DFT results

Crystal  Space group  Theory  Result
intermetallic GaSn2  R-3m, no. 166  DFT-r2SCAN  energy above hull 132 meV/atom; cohesive energy 2.99 eV/atom; states at Fermi level 0.43 per eV per atom; unenhanced Sommerfeld coefficient 3.06 mJ/(mol K²); density 7.00 g/cm³; formation energy with spin-orbit coupling 0.134 eV/atom
lanthanum iron carbide LaFe2C2  Fddd, no. 70  DFT-r2SCAN  energy above hull 152 meV/atom; cohesive energy 5.74 eV/atom; states at Fermi level 0.41 per eV per atom; unenhanced Sommerfeld coefficient 4.80 mJ/(mol K²); density 7.55 g/cm³
Y4AuSeS2  P2/m, no. 10  DFT-r2SCAN  energy above hull 35 meV/atom; cohesive energy 5.39 eV/atom; states at Fermi level 0.56 per eV per atom; unenhanced Sommerfeld coefficient 10.48 mJ/(mol K²); density 6.26 g/cm³; formation energy with spin-orbit coupling -1.868 eV/atom
intermetallic CaCuAu  C2/m, no. 12  DFT-r2SCAN  energy above hull 73 meV/atom; cohesive energy 3.63 eV/atom; states at Fermi level 0.33 per eV per atom; unenhanced Sommerfeld coefficient 2.34 mJ/(mol K²); density 8.26 g/cm³; formation energy with spin-orbit coupling -0.501 eV/atom
intermetallic ErGa6  P4/nbm, no. 125  DFT-r2SCAN  energy above hull 0.0 meV/atom; states at Fermi level 0.16 per eV per atom; unenhanced Sommerfeld coefficient 2.59 mJ/(mol K²); density 7.49 g/cm³
FrMnTe2  C2/c  r²SCAN+rVV10  energy above hull 103 meV/atom; states at Fermi level 0.35 per eV per atom; unenhanced Sommerfeld coefficient 3.32 mJ/(mol K²); density 5.70 g/cm³; formation energy with spin-orbit coupling -0.778 eV/atom
K6TcP4  P63mc  r²SCAN+rVV10  energy above hull 0.0 meV/atom; cohesive energy 2.88 eV/atom; states at Fermi level 0.46 per eV per atom; unenhanced Sommerfeld coefficient 11.8 mJ/(mol K²); density 2.24 g/cm³
intermetallic Ba3Au8Zn3  C2/m, no. 12  DFT-r2SCAN  energy above hull 65 meV/atom; cohesive energy 3.28 eV/atom; states at Fermi level 0.33 per eV per atom; unenhanced Sommerfeld coefficient 10.8 mJ/(mol K²); density 11.12 g/cm³; formation energy with spin-orbit coupling -0.567 eV/atom